- rhombohedral CdAlAsSe (R3m, no. 160): DFT (PBEsol) unit cell volume (hexagonal axes, 12 atoms) 302.1 Å³
- tetragonal Ti$_5$Pd (P4/mmm, no. 123): EAM (force field) unit cell volume (Z = 1) 105.0 Å³
- hexagonal Lu$_2$AsTe (P6$_3$/mmc, no. 194): HSE06 hybrid DFT unit-cell volume (Z = 2) 201.9 Å³
- monoclinic Ba$_2$SiS$_5$ (Cm, no. 8): DFT (PBEsol) unit cell volume 416.5 Å³, number of atoms in the cell 16
- monoclinic InGaAs$_2$ (Cm, no. 8): DFT (PBEsol) cell volume 608.9 Å³, number of formula units Z 6
- Ca2Pd6Te (C2/m): r2SCAN meta-GGA unit cell volume 345.4 Å³, number of formula units Z 2
- hexagonal La$_2$Sn (P6$_3$/mmc, no. 194): DFT (PBE) unit cell volume (6 atoms) 193.6 Å³
- ordered Ba0.5Sr0.5RhSn (P4/nmm, No. 129): r2SCAN meta-GGA unit cell volume (12 atoms) 331.8 Å³, volume per atom 27.65 Å³
- ordered In0.25Al0.25Ga0.5P0.25As0.75 (Pm, No. 6): DFT (PBEsol) conventional cell volume 186.6 Å³, number of atoms in the cell 8
- Pd12Ag3Sn (P4/mmm): r2SCAN meta-GGA cell volume (Z = 1) 250.3 Å³
- Ti3Mo2C5 (C2/m): PET-OMAD-S (machine-learned potential) cell volume V 199.0 Å³, number of atoms in the cell 20
- In2NbSbO8 (Cm): r2SCAN meta-GGA conventional cell volume (24 atoms) 341.1 Å³, volume per atom 14.21 Å³
- Zr2NbGe6 (C222): DFT-LDA unit cell volume (Z = 2) 302.5 Å³
- tetragonal Cr$_3$S$_4$ (I4$_1$/amd, no. 141): r2SCAN meta-GGA volume of the conventional unit cell (Z = 4) 500.1 Å³
- monoclinic Cu$_2$C$_2$N$_2$SeS (Pm, no. 6): r2SCAN meta-GGA volume of the unit cell 145.6 Å³, number of formula units Z 1
- monoclinic Ti$_5$Ta (Cm, no. 8): r2SCAN meta-GGA unit-cell volume 209.5 Å³, number of formula units Z 2
- tetragonal HfZrPt$_{12}$In$_2$ (I4/mmm, no. 139): HSE12s unit cell volume 511.8 Å³, number of atoms in the cell 32, volume per atom 16.00 Å³
- Zr2VC (P63/mmc): PET-OMat-S (machine-learned potential) unit cell volume (Z = 2) 130.3 Å³
- ZnTe: r2SCAN+rVV10 volume of the unit cell 225.0 Å³, number of atoms in the cell 8
- CuPt-ordered Ga2PAs (R3m): r2SCAN+D3(BJ) conventional cell volume (hexagonal axes, 12 atoms) 256.9 Å³
- orthorhombic SrNiH$_3$ (Cmcm, no. 63): r2SCAN meta-GGA unit cell volume 232.4 Å³, number of formula units Z 4
- monoclinic AlGaCuO$_4$ (Cm, no. 8): MACE-MPA-0 (machine-learned potential) unit cell volume 148.5 Å³, number of formula units Z 2
- wurtzite HgTe (P6$_3$mc, no. 186): DFT (PBE) conventional cell volume (4 atoms) 150.0 Å³, volume per atom 37.50 Å³
- trigonal Zr$_8$N$_9$ (P$\bar{3}$m1, no. 164): r2SCAN meta-GGA volume of the unit cell 210.3 Å³, number of formula units Z 1
- tetragonal Mo$_2$Cu (I4/mmm, no. 139): rVV10 conventional cell volume 90.80 Å³, number of formula units Z 2
- Sn2CdS3 (P-3m1): SevenNet-l3i5 (machine-learned potential) unit cell volume (Z = 1) 141.4 Å³
- cubic perovskite PbSnO3 (Pm-3m): DFT (PBEsol) cell volume V (5 atoms) 67.69 Å³
- HfSnSSe3 (P3m1): rev-vdW-DF2 conventional cell volume (Z = 1) 149.6 Å³
- triclinic Mg$_2$FeRu$_3$Os$_2$Si$_8$ (P$\bar{1}$, no. 2): r2SCAN+rVV10 unit-cell volume 438.4 Å³, number of formula units Z 2, volume per atom 13.70 Å³
- V3Ir2 (P4/mmm): DFT (PBEsol) volume of the conventional unit cell (10 atoms) 133.2 Å³
- trigonal Ga$_2$NP (P3m1, no. 156): PET-OMat-S (machine-learned potential) conventional cell volume (12 atoms) 193.1 Å³, volume per atom 16.09 Å³
- tetragonal Sc$_2$AgAu$_3$ (P4mm, no. 99): r2SCAN meta-GGA conventional cell volume (Z = 1) 110.2 Å³